{"compound": "tetragonal FeGa2Se4 (iron gallium selenide)", "space_group": "I-4, no. 82", "method": "PET-OMat-S (machine-learned potential)", "isotropic shear modulus μ (Hill approximation) [GPa]": 20.12, "Young's modulus E in the Hill approximation [GPa]": 50.94, "elastic tensor component C11 [GPa]": 51.43, "elastic tensor component C12 [GPa]": 26.65, "elastic tensor component C13 [GPa]": 28.84, "elastic tensor component C33 [GPa]": 55.61}
{"compound": "trigonal MgSnZn4O6 (magnesium tin zinc oxide)", "space_group": "P3, no. 143", "method": "SevenNet-l3i5 (machine-learned potential)", "isotropic shear modulus μ (Hill approximation) [GPa]": 31.79, "Young's modulus E in the Hill approximation [GPa]": 85.85, "elastic tensor component C11 [GPa]": 145.5, "elastic tensor component C12 [GPa]": 83.34, "elastic tensor component C13 [GPa]": 64.86, "elastic tensor component C33 [GPa]": 145.0}